DFT results

formula & symmetry & functional & result \\
\hline
CHf2Ru & P6_3/mmc, hexagonal & MACE-MPA-0 (machine-learned potential) & V/N 15.2 Å³/atom \\
Al4As2O9 & Pbam, orthorhombic & DD-r2SCANH with spin-orbit coupling & smallest vertical gap relative to the band gap E_g, both from DD-r2SCANH 0.07 eV \\
B3Os2 & P6_3/mmc, hexagonal & r2SCAN+rVV10, from the optical spectrum & intraband plasma energy ħω_p 4.94 eV \\
Be2CuPd & P4/mmm, tetragonal & r2SCAN & computed energy gap 0.00 eV \\